Computed values

When Mg on Y's site in YInF6 in Fm-3m is calculated with r2SCAN with HSE06 band edges (remark: further charges may be stable), the ZPL energy for electron capture by the 0 charge state is 5.05 eV, the Franck–Condon shift for electron capture at charge 0 is 2.07 eV, the mean energy of the phonons coupled to electron capture by a center of charge 0 is 38 meV, the lower limit on the Huang–Rhys factor for electron capture by a center of charge 0 is 54.3, the classical electron capture barrier for charge state 0 is 1.07 eV and the luminescence peak if a centre of charge 0 captures an electron radiatively is 2.98 eV.
When a V$_\text{Si}$ center in wurtz-kesterite Ag$_2$ZnSiS$_4$ is calculated with r2SCAN with HSE06 band edges (remark: further charges may be stable), the ZPL energy for electron capture by the 0 charge state is 1.55 eV, the Franck–Condon shift for electron capture at charge 0 is 1.75 eV, the mean energy of the phonons coupled to electron capture by a center of charge 0 is 21 meV and the classical electron capture barrier for charge state 0 is 0.01 eV.